Calculated properties

| crystal | symmetry | method | highest Yb on-site moment magnitude within atom-centered spheres [Bohr magnetons] |
|---|---|---|---|
| Rb₂AgYbCl₆ (rubidium silver ytterbium chloride) | Fm-3m, cubic | DFT-HSE06 | 0.98 |